{"formula": "monoclinic As1 Ba2 N1 Zn1", "sg": "P2₁/m", "case": "holes", "xc": "r2SCAN+SOC", "remark": "The undoped crystal's own electrons and holes change the coefficient by 10 μV/K or more up to 10¹⁸ per cm³ at 900 K, and the second set's often at heavier doping and lower temperature too. Those values hang on the gap, and on giving electrons and holes the same relaxation time. r2SCAN usually makes a gap too narrow. HSE06 gives these bands a gap of 1.31 eV", "Seebeck coefficient at 300 K (doping 1e+18 per cm³) [μV/K]": 511, "Seebeck coefficient at 300 K (doping 1e+19 per cm³) [μV/K]": 313, "Seebeck coefficient at 300 K (doping 1e+20 per cm³) [μV/K]": 120}
{"formula": "Na5Y4Si4O16F", "sg": "I-4", "case": "holes", "xc": "HSE06+SOC", "remark": "The holes are so heavy that they may hop rather than move in bands, which the calculation assumes", "Seebeck coefficient at 300 K (doping 1e+18 per cm³) [μV/K]": 765, "Seebeck coefficient at 300 K (doping 1e+19 per cm³) [μV/K]": 567, "Seebeck coefficient at 300 K (doping 1e+20 per cm³) [μV/K]": 370, "Seebeck coefficient at 300 K (doping 1e+21 per cm³) [μV/K]": 185}
{"formula": "monoclinic Li1 O4 Si1 Y1", "sg": "P2₁/c", "case": "mobile electrons", "xc": "r2SCAN+SOC", "Seebeck coefficient at 300 K (doping 1e+18 per cm³) [μV/K]": -432, "Seebeck coefficient at 300 K (doping 1e+19 per cm³) [μV/K]": -239, "Seebeck coefficient at 300 K (doping 1e+20 per cm³) [μV/K]": -84}
{"formula": "monoclinic barium calcium borate fluoride", "sg": "Cm", "case": "holes", "xc": "HSE06+SOC", "Seebeck coefficient at 300 K (doping 1e+18 per cm³) [μV/K]": 662, "Seebeck coefficient at 300 K (doping 1e+19 per cm³) [μV/K]": 464, "Seebeck coefficient at 300 K (doping 1e+20 per cm³) [μV/K]": 269, "Seebeck coefficient at 300 K (doping 1e+21 per cm³) [μV/K]": 89}
{"formula": "monoclinic Ba2 P1 Sb1 Sn1", "sg": "P2₁/m", "case": "holes", "xc": "r2SCAN+SOC", "remark": "The undoped crystal's own electrons and holes change the coefficient by 10 μV/K or more up to 10¹⁹ per cm³ at 300 K, up to 10²⁰ at 600 K and up to 10²⁰ at 900 K, and the second set's often at heavier doping and lower temperature too. Those values, of which some even have their sign reversed, hang on the gap, and on giving electrons and holes the same relaxation time. r2SCAN usually makes a gap too narrow. HSE06 gives these bands a gap of 0.23 eV", "Seebeck coefficient at 300 K (doping 1e+18 per cm³) [μV/K]": -64, "Seebeck coefficient at 300 K (doping 1e+19 per cm³) [μV/K]": 211, "Seebeck coefficient at 300 K (doping 1e+20 per cm³) [μV/K]": 154, "Seebeck coefficient at 300 K (doping 1e+21 per cm³) [μV/K]": 14}
{"formula": "spinel magnesium thioindate", "case": "holes", "xc": "r2SCAN+SOC", "Seebeck coefficient at 300 K (doping 1e+18 per cm³) [μV/K]": 760, "Seebeck coefficient at 300 K (doping 1e+19 per cm³) [μV/K]": 563, "Seebeck coefficient at 300 K (doping 1e+20 per cm³) [μV/K]": 369, "Seebeck coefficient at 300 K (doping 1e+21 per cm³) [μV/K]": 189}
{"formula": "rhombohedral ordered Hg₀.₅Zn₀.₅O", "sg": "R3̄m", "case": "holes", "xc": "r2SCAN+SOC", "remark": "The undoped crystal's own electrons and holes change the coefficient by 10 μV/K or more up to 10¹⁸ per cm³ at 900 K, and the second set's often at heavier doping and lower temperature too. Those values hang on the gap, and on giving electrons and holes the same relaxation time. r2SCAN usually makes a gap too narrow. HSE06 gives these bands a gap of 2.28 eV", "Seebeck coefficient at 300 K (doping 1e+18 per cm³) [μV/K]": 737, "Seebeck coefficient at 300 K (doping 1e+19 per cm³) [μV/K]": 539, "Seebeck coefficient at 300 K (doping 1e+20 per cm³) [μV/K]": 343, "Seebeck coefficient at 300 K (doping 1e+21 per cm³) [μV/K]": 162}
{"formula": "NaB3H8", "sg": "Pmn21", "case": "holes", "xc": "r2SCAN+SOC", "Seebeck coefficient at 300 K (doping 1e+18 per cm³) [μV/K]": 698, "Seebeck coefficient at 300 K (doping 1e+19 per cm³) [μV/K]": 500, "Seebeck coefficient at 300 K (doping 1e+20 per cm³) [μV/K]": 302, "Seebeck coefficient at 300 K (doping 1e+21 per cm³) [μV/K]": 114}
{"formula": "triclinic silver pyrotungstate", "sg": "P1̄", "case": "holes", "xc": "HSE06+SOC", "Seebeck coefficient at 300 K (doping 1e+18 per cm³) [μV/K]": 661, "Seebeck coefficient at 300 K (doping 1e+19 per cm³) [μV/K]": 463, "Seebeck coefficient at 300 K (doping 1e+20 per cm³) [μV/K]": 268, "Seebeck coefficient at 300 K (doping 1e+21 per cm³) [μV/K]": 90}
{"formula": "monoclinic Na(CH₄ON₂)Cl·H₂O", "sg": "C2", "case": "holes", "xc": "HSE06+SOC", "Seebeck coefficient at 300 K (doping 1e+18 per cm³) [μV/K]": 736, "Seebeck coefficient at 300 K (doping 1e+19 per cm³) [μV/K]": 538, "Seebeck coefficient at 300 K (doping 1e+20 per cm³) [μV/K]": 340, "Seebeck coefficient at 300 K (doping 1e+21 per cm³) [μV/K]": 152}
{"formula": "monoclinic Cu2 Te3 Ti1", "sg": "C2/m", "case": "mobile electrons", "xc": "r2SCAN+SOC", "remark": "The undoped crystal's own electrons and holes change the coefficient by 10 μV/K or more up to 10²⁰ per cm³ at 300 K, up to 10²⁰ at 600 K and up to 10²¹ at 900 K, and the second set's often at heavier doping and lower temperature too. Those values, of which some even have their sign reversed, hang on the overlap, and on giving electrons and holes the same relaxation time. r2SCAN can close a real gap", "Seebeck coefficient at 300 K (doping 1e+18 per cm³) [μV/K]": 20, "Seebeck coefficient at 300 K (doping 1e+20 per cm³) [μV/K]": -122, "Seebeck coefficient at 300 K (doping 1e+21 per cm³) [μV/K]": -22}
{"formula": "monoclinic magnesium chromate(VI)", "sg": "C2/m", "case": "mobile electrons", "xc": "HSE06+SOC", "remark": "The electrons are so heavy that they may hop rather than move in bands, which the calculation assumes", "Seebeck coefficient at 300 K (doping 1e+18 per cm³) [μV/K]": -722, "Seebeck coefficient at 300 K (doping 1e+19 per cm³) [μV/K]": -524, "Seebeck coefficient at 300 K (doping 1e+20 per cm³) [μV/K]": -329, "Seebeck coefficient at 300 K (doping 1e+21 per cm³) [μV/K]": -148}